Formula, Symmetry, Case, expt., Functional, Remark, Result
SiO2 (silicon dioxide), "Cm, #8", -, SiO2 (phase not stated): static permittivity 4 (298 K), DFT (r2SCAN), -, static dielectric constant ε0 3
Mg2SeS3, P21, (010) surface, -, r²SCAN+rVV10, -, surface formation energy 0.6 J m⁻²
SrPdO(PO4), C2/c, -, -, DFT (r2SCAN), -, electric field gradient Vzz at Sr -3.53 ×10²¹ V/m²; η of the EFG at Sr 0.99; magnitude of CQ(Sr) 26.0 MHz; highest ν_NQR(Sr) 3.97 MHz; electric field gradient Vzz at P -2.59 ×10²¹ V/m²; η of the EFG at P 0.81
TlHoSe2, R-3m, at 600 K, -, r²SCAN+rVV10, -, 100 × F_cubic/F_harmonic at classical thermal displacements 29; % of heat-carrying phonon scattering from 4ph processes 29; off-diagonal contribution to lattice thermal conductivity in percent 13
Sr2Zr7O16, "R-3, #148", V_Sr, -, r²SCAN with HSE06 band edges, further charges may be stable, transition level (-2/+1) above Ev 1.28 eV; transition level (-2/+1) below Ec 4.39 eV
SrCaYBiO6, P-4n2, -, -, DFT (r2SCAN), -, Y 4d PDOS per atom integrated over occupied states 1.3; Y 4d-band center vs. VBM (occupied states) -2.23 eV; Bi 6s PDOS per atom integrated over occupied states 0.9; Bi 6s-band center vs. VBM (occupied states) -8.13 eV; Bi 6p PDOS per atom integrated over occupied states 1.1; Bi 6p-band center vs. VBM (occupied states) -3.63 eV
niningerite (magnesium sulphide), -, temperature: 300, -, hybrid DFT (HSE06), -, phonon thermal conductivity along c at 300 K from Boltzmann transport calculations with the HSE06 hybrid functional 15.76 W/(m·K)
Sr2Ag4In3Al, "P-4m2, #115", -, -, DFT (r2SCAN), -, strontium 4d density of states at the Fermi energy per eV per strontium atom 0.63; silver 4d density of states at the Fermi energy per eV per silver atom 0.068; indium 5s density of states at the Fermi energy per eV per indium atom 0.054; indium 5p density of states at the Fermi energy per eV per indium atom 0.83; aluminum 3p density of states at the Fermi energy per eV per aluminum atom 0.57
La3IrNSe, "P2_1/m, #11", -, -, hybrid DFT (HSE06), -, computed bandgap energy 0.0 eV
Y4SeTe5, C2/m, +1.2% biaxial strain in the (010) plane, -, DFT (PBEsol), -, "electronic density of states near the Fermi level (within about 0.2 eV) 0.170 states/eV per atom; strain energy 1.858 meV per atom; average in-plane normal stress (+ tensile, − compressive) 0.783 GPa"
MgWN2, "R3m, #160", -, -, r²SCAN+rVV10, -, V/N 10 Å³/atom
Hf3Rh2CuAl3, "P-62m, #189", -, -, DFT (r2SCAN), -, "CIELAB lightness 79; a* (CIELAB colour) 1; CIELAB b* (+ yellow, − blue) 1; metric chroma C*ab 1"
fcc Al(110) on tetragonal Hf2Ge(211), -, -, -, r²SCAN+rVV10, -, work of separation 2.53 J m⁻²; d_min (film–substrate) 2.51 angstrom; contact potential across the interface -0.0995 eV
"Si1−xGex (x = 0.125)/Si1−xSnx (x = 0.03125) heterojunction, strained to Si (110)", -, -, -, HSE06 with spin–orbit coupling, -, conduction band offset Ec(Si0.96875Sn0.03125) − Ec(Si0.875Ge0.125) -0.060 eV; valence band offset Ev(Si0.875Ge0.125) − Ev(Si0.96875Sn0.03125) -0.008 eV; computed energy gap of Si0.875Ge0.125 1.016 eV; computed energy gap of Si0.96875Sn0.03125 0.948 eV
"hexagonal NbN(10-10) on hexagonal Nb3Se4(10-10), lattice match 2", -, -, -, r²SCAN+rVV10, -, work of separation 1.41 J m⁻²; d_min (film–substrate) 2.03 angstrom; contact potential across the interface 1.92 eV
NaCu2NbS4, Ama2, -, -, r²SCAN shifted to the HSE06 gap, -, "index of refraction along a at a wavelength of 589 nm 2.45; n (E ∥ b, λ = 589 nm) 2.46; nc(589 nm) 2.62"